First-principles data

Formula	Space group	Theory	Result
K2UI2Br4	C2/m	HSE06	largest sphere-integrated U moment magnitude 1.94 Bohr magnetons
Cu2FeScO4	P-3m1	HSE06	largest sphere-integrated Fe moment magnitude 4.07 Bohr magnetons
RhRuF6	P312	HSE06	largest sphere-integrated Ru moment magnitude 0.66 Bohr magnetons
Tl3Zn2MnF9	P-3m1	HSE06	largest sphere-integrated Mn moment magnitude 4.29 Bohr magnetons